| compound | symmetry | theory | result |
|---|---|---|---|
| Cd2MgCaTe4 | I-4, #82 | DFT-r2SCAN | unit cell volume (Z = 2) 592.6 Å³ |
| SnAg2BaTeS2Se | P1, #1 | MACE-MPA-0 (machine-learned potential) | unit cell volume (Z = 1) 231.4 Å³; volume per atom 28.93 Å³ |
| B4O5S | C2, #5 | DFT-PBE | unit cell volume (40 atoms) 1069 Å³ |
| MoAlS3 | R-3, #148 | DFT-r2SCAN | unit cell volume (hexagonal axes, 30 atoms) 632.7 Å³ |
| Au7Ag | Fm-3m, #225 | DFT-r2SCAN | unit cell volume (32 atoms) 559.6 Å³ |
| PtNi3Nb8 | C2/m, #12 | DFT-HSE06 | unit cell volume (24 atoms) 375.3 Å³; volume per atom 15.64 Å³ |
| In3Lu | Pm-3m, #221 | DFT (LDA) | unit cell volume (4 atoms) 89.30 Å³ |
| Pd2InF7 | P21/c | DFT-r2SCAN | unit cell volume 1033 Å³; number of formula units Z 8 |
| cubic BaZrO3 | Pm-3m | AM05 | unit cell volume (Z = 1) 73.85 Å³; volume per atom 14.77 Å³ |
| CuNi | Pm-3m, #221 | HISS | unit cell volume (2 atoms) 23.12 Å³; volume per atom 11.56 Å³ |
| PtCu5 | C2/m | optPBE-vdW | unit cell volume (12 atoms) 154.8 Å³ |
| BiLuCl6 | P-6, #174 | r2SCAN+rVV10 | unit cell volume (Z = 1) 192.6 Å³ |